Au3 Ga1 Mg2 (P3̄m1)
functional: PBE
shear modulus μ: 15 GPa
elastic modulus (E): 43 GPa